Q: What does r2SCAN give for Mn2Co3Ge [P-3m1, #164]?
A: The E_above_hull is 19 meV atom⁻¹, the cohesive energy of the solid is 4.31 eV per atom, the density of states at the Fermi level is 0.45 per eV per atom, the unrenormalised electronic heat capacity coefficient is 6.42 mJ/(mol K²) and the ρ is 8.66 g cm⁻³.

Task: estimate the r2SCAN result for Pt8Ag [I4/mmm].
Answer: E_above_hull 34 meV atom⁻¹, cohesive energy of the solid 5.35 eV per atom, density of states at the Fermi level 1.29 per eV per atom, unrenormalised electronic heat capacity coefficient 27.36 mJ/(mol K²), ρ 19.94 g cm⁻³ and DFT+SOC formation energy 0.019 eV per atom

Task: estimate the r2SCAN result for Mg3Ag4Sn2 [C2/m, #12].
Answer: E_above_hull 105 meV atom⁻¹, cohesive energy of the solid 2.62 eV per atom, density of states at the Fermi level 0.25 per eV per atom, unrenormalised electronic heat capacity coefficient 5.22 mJ/(mol K²), ρ 6.50 g cm⁻³ and DFT+SOC formation energy -0.050 eV per atom

Q: What does r2SCAN give for Cr2Fe3Ge2 [R3m, #160]?
A: The E_above_hull is 83 meV atom⁻¹, the cohesive energy of the solid is 4.07 eV per atom, the density of states at the Fermi level is 0.32 per eV per atom, the unrenormalised electronic heat capacity coefficient is 5.25 mJ/(mol K²) and the ρ is 7.41 g cm⁻³.

Task: estimate the r2SCAN result for Sc3Sn5 [Fddd, #70].
Answer: E_above_hull 144 meV atom⁻¹, cohesive energy of the solid 3.93 eV per atom, density of states at the Fermi level 0.45 per eV per atom, unrenormalised electronic heat capacity coefficient 8.48 mJ/(mol K²), ρ 6.14 g cm⁻³ and DFT+SOC formation energy -0.386 eV per atom

Task: estimate the r2SCAN result for CaZn6Al [P4/mmm, #123].
Answer: E_above_hull 134 meV atom⁻¹, cohesive energy of the solid 1.93 eV per atom, density of states at the Fermi level 0.34 per eV per atom, unrenormalised electronic heat capacity coefficient 6.40 mJ/(mol K²) and ρ 5.26 g cm⁻³

Q: What does r2SCAN give for CaYCo4 [F-43m]?
A: The E_above_hull is 141 meV atom⁻¹, the cohesive energy of the solid is 4.14 eV per atom, the density of states at the Fermi level is 1.23 per eV per atom, the unrenormalised electronic heat capacity coefficient is 17.40 mJ/(mol K²) and the ρ is 6.52 g cm⁻³.

Q: What does r2SCAN give for Y2RhIrIn4 [Amm2, #38]?
A: The E_above_hull is 2 meV atom⁻¹, the cohesive energy of the solid is 4.50 eV per atom, the density of states at the Fermi level is 0.55 per eV per atom, the unrenormalised electronic heat capacity coefficient is 10.40 mJ/(mol K²), the ρ is 8.90 g cm⁻³ and the DFT+SOC formation energy is -0.698 eV per atom.

Q: What does r2SCAN+rVV10 give for La4Br5Cl [C2/m, #12]?
A: The E_above_hull is 45 meV atom⁻¹, the cohesive energy of the solid is 4.48 eV per atom, the density of states at the Fermi level is 0.32 per eV per atom, the unrenormalised electronic heat capacity coefficient is 7.6 mJ/(mol K²) and the ρ is 5.33 g cm⁻³.

Task: estimate the r2SCAN result for Y2Ni3PdAs4 [P-4m2].
Answer: E_above_hull 58 meV atom⁻¹, cohesive energy of the solid 4.63 eV per atom, density of states at the Fermi level 0.36 per eV per atom, unrenormalised electronic heat capacity coefficient 8.5 mJ/(mol K²) and ρ 7.62 g cm⁻³

Q: What does r2SCAN give for Ti2CoIr2AuAl2 [P-4m2, #115]?
A: The E_above_hull is 89 meV atom⁻¹, the cohesive energy of the solid is 5.63 eV per atom, the density of states at the Fermi level is 0.52 per eV per atom, the unrenormalised electronic heat capacity coefficient is 9.84 mJ/(mol K²), the ρ is 11.36 g cm⁻³ and the DFT+SOC formation energy is -0.766 eV per atom.

Q: What does r2SCAN give for AcMnPtO6 [P312, #149]?
A: The E_above_hull is 56 meV atom⁻¹, the cohesive energy of the solid is 5.24 eV per atom, the density of states at the Fermi level is 0.43 per eV per atom, the unrenormalised electronic heat capacity coefficient is 9.18 mJ/(mol K²), the ρ is 7.83 g cm⁻³ and the DFT+SOC formation energy is -1.981 eV per atom.

Q: What does r2SCAN give for V2SnC [R-3m, #166]?
A: The E_above_hull is 58 meV atom⁻¹, the cohesive energy of the solid is 5.43 eV per atom, the density of states at the Fermi level is 0.61 per eV per atom, the unrenormalised electronic heat capacity coefficient is 5.76 mJ/(mol K²), the ρ is 7.01 g cm⁻³ and the DFT+SOC formation energy is -0.371 eV per atom.

Q: What does r2SCAN give for La2Cu3ZnGa4 [P-4m2, #115]?
A: The E_above_hull is 13 meV atom⁻¹, the cohesive energy of the solid is 3.75 eV per atom, the density of states at the Fermi level is 0.49 per eV per atom, the unrenormalised electronic heat capacity coefficient is 11.6 mJ/(mol K²) and the ρ is 7.26 g cm⁻³.

Task: estimate the r2SCAN result for Mo3Cr13 [Amm2, #38].
Answer: E_above_hull 85 meV atom⁻¹, cohesive energy of the solid 3.80 eV per atom, density of states at the Fermi level 0.19 per eV per atom, unrenormalised electronic heat capacity coefficient 7.0 mJ/(mol K²) and ρ 7.42 g cm⁻³

Q: What does r2SCAN give for CaCl3F12 [R3c, #161]?
A: The E_above_hull is 79 meV atom⁻¹, the cohesive energy of the solid is 2.29 eV per atom, the density of states at the Fermi level is 0.75 per eV per atom, the unrenormalised electronic heat capacity coefficient is 28.5 mJ/(mol K²) and the ρ is 2.26 g cm⁻³.

Task: estimate the r2SCAN result for Mg4CuAu [I422, #97].
Answer: E_above_hull 39 meV atom⁻¹, cohesive energy of the solid 2.65 eV per atom, density of states at the Fermi level 0.34 per eV per atom, unrenormalised electronic heat capacity coefficient 4.80 mJ/(mol K²), ρ 5.25 g cm⁻³ and DFT+SOC formation energy -0.298 eV per atom

Q: What does r2SCAN+U give for BaSr7MnFe7O24 [R3m, #160]?
A: The E_above_hull is 16 meV atom⁻¹, the density of states at the Fermi level is 0.14 per eV per atom, the unrenormalised electronic heat capacity coefficient is 13.2 mJ/(mol K²) and the ρ is 5.70 g cm⁻³.

Q: What does r2SCAN give for Sr2MgAu4Ge3 [P-4m2, #115]?
A: The E_above_hull is 26 meV atom⁻¹, the cohesive energy of the solid is 3.64 eV per atom, the density of states at the Fermi level is 0.42 per eV per atom, the unrenormalised electronic heat capacity coefficient is 9.9 mJ/(mol K²), the ρ is 9.22 g cm⁻³ and the DFT+SOC formation energy is -0.598 eV per atom.

Task: estimate the r2SCAN result for ZnGe2P [Pmm2, #25].
Answer: E_above_hull 90 meV atom⁻¹, cohesive energy of the solid 3.22 eV per atom, density of states at the Fermi level 0.16 per eV per atom, unrenormalised electronic heat capacity coefficient 1.56 mJ/(mol K²) and ρ 4.78 g cm⁻³

Q: What does r2SCAN give for TaNbW4 [C2/m]?
A: The E_above_hull is 0.0 meV atom⁻¹, the cohesive energy of the solid is 7.80 eV per atom, the density of states at the Fermi level is 0.36 per eV per atom, the unrenormalised electronic heat capacity coefficient is 5.10 mJ/(mol K²), the ρ is 16.94 g cm⁻³ and the DFT+SOC formation energy is -0.081 eV per atom.

Task: estimate the r2SCAN result for BaPd2Zn5 [Immm, #71].
Answer: E_above_hull 87 meV atom⁻¹, cohesive energy of the solid 2.56 eV per atom, density of states at the Fermi level 0.45 per eV per atom, unrenormalised electronic heat capacity coefficient 8.48 mJ/(mol K²) and ρ 7.25 g cm⁻³

Task: estimate the r2SCAN+U+rVV10 result for NiICl4 [C2/c, #15].
Answer: E_above_hull 126 meV atom⁻¹, density of states at the Fermi level 0.17 per eV per atom, unrenormalised electronic heat capacity coefficient 2.40 mJ/(mol K²), ρ 3.44 g cm⁻³ and DFT+SOC formation energy -0.525 eV per atom

Q: What does r2SCAN+rVV10 give for BiCu2Se3 [Cc, #9]?
A: The E_above_hull is 76 meV atom⁻¹, the cohesive energy of the solid is 3.37 eV per atom, the density of states at the Fermi level is 0.62 per eV per atom, the unrenormalised electronic heat capacity coefficient is 8.70 mJ/(mol K²), the ρ is 6.75 g cm⁻³ and the DFT+SOC formation energy is -0.186 eV per atom.